Compound; Symmetry; Case; Method; Surface one-shot GW electron affinity at the most stable facet [eV]
ZnSiF6; R-3; (01-12) surface; band alignment in G0W0 (on r²SCAN's bands); 2.24